First-principles data

compound, symmetry, system, theory, remark, Sommerfeld constant [mJ/(mol K²)]
NbPt, "P4/mmm, #123", -, PBEsol+DMFT, -, 3.110
Cr4Fe, I4/m, -, PBEsol+DMFT, -, 31.080
Co2CuAl3, "P4/mmm, #123", "(110) surface, film 4.0 angstroms in thickness", PBEsol+DMFT, -, 28.404
CrMn2Co, Fm-3m, +1.6% biaxial strain in the (110) plane, PBEsol+DMFT, -, 100.32
La2NiAgZn, "P21/m, #11", "(010) surface, film 9.0 angstroms in thickness", PBEsol+DMFT, -, 8.175
CoNi3Ge2, "P4mm, #99", -, PBEsol+DMFT, -, 12.144
CrIr5, "P-62m, #189", -, PBEsol+DMFT, -, 11.982
FeIr8, "I4/mmm, #139", "(110) surface, film 11.4 angstroms in thickness", PBEsol+DMFT, -, 31.122
TiMoSSe3, "P3m1, #156", "biaxial ε∥ = -0.8%, (0001) plane", PBEsol+DMFT, "doubtful: differences from other cells or methods may come from unequal k-meshes, smearings or other settings", 2.478
Y2CoRu3P4, "C222, #21", "biaxial ε∥ = +1%, (001) plane", PBEsol+DMFT, -, 21.06
RuRh4Ni5, "P3m1, #156", -, PBEsol+DMFT, -, 70.40
TaNbW4, "C2/m, #12", -, PBEsol+DMFT, -, 5.220
V5Se4, "I4/m, #87", same cell size and shape as Ta5Se4, PBEsol+DMFT, -, 33.021
Fe4GaAl3, "Pmmm, #47", -, PBEsol+DMFT, -, 48.904
W6PtNi, P4/mmm, -, PBEsol+DMFT, -, 15.240
LaFeSi3, I4mm, -1.5% uniaxial strain along [110], PBEsol+DMFT, -, 5.865
CoPtGeSi, Pmc21, -, PBEsol+DMFT, -, 2.640
WPd4, I4/m, -, PBEsol+DMFT, -, 9.740
VO2(R) (VO2), -, -, PBEsol+DMFT, -, 21.201
TiFe4Ir, F-43m, "+2.4% uniaxial strain along [001], other dimensions held", PBEsol+DMFT, -, 125.34
Ti5B3Si2, "C2/m, #12", -, PBEsol+DMFT, -, 11.29
Nb2Co3Zn2, R-3m, "(0001) surface, 6.3 Å film", PBEsol+DMFT, -, 8.120
Zr4Ir2Co, "R-3m, #166", "biaxial ε∥ = +1%, (0001) plane", PBEsol+DMFT, -, 24.731
Zr5Ni2Pt, "P-4m2, #115", -, PBEsol+DMFT, -, 18.680
Ir5Co, P-62m, "(10-10) surface, 12.1 Å film", PBEsol+DMFT, not the ground state, 26.994
NbGa, "P21/m, #11", -, PBEsol+DMFT, -, 1.280
Heusler NbCo2Al, "Fm-3m, #225", under +3% shear between [001] and [110], PBEsol+DMFT, -, 26.832
HfPdSi, "P-62m, #189", "(10-10) surface, film 7.6 angstroms in thickness", PBEsol+DMFT, -, 3.393
Mg2PdNi, "P4/mmm, #123", -, PBEsol+DMFT, -, 3.456
YTiO, "P4/nmm, #129", same cell size and shape as ScTiO, PBEsol+DMFT, -, 6.999
TiVSn2S8, "P2/m, #10", "ultrathin sheet, thickness 1 layer", PBEsol+DMFT, -, 39.32
Zr3CrSi4C8, "P1, #1", -, PBEsol+DMFT, -, 19.70